First-principles data

Q: What does DFT-HSE06 give for Mn6Al11Tl (Amm2) (middle pair) (remark: not the ground state; doubtful: it includes the strain energy of another functional's geometry)?
A: The pair interaction energy E_int (negative values indicate attraction) is -0.259 eV.

Q: What does DFT-HSE06 give for Ta₇MoSi₄ (Imma, No. 74) (large pair separation) (remark: doubtful: it includes the strain energy of another functional's geometry)?
A: The pair interaction energy E_int (negative values indicate attraction) is 0.003 eV.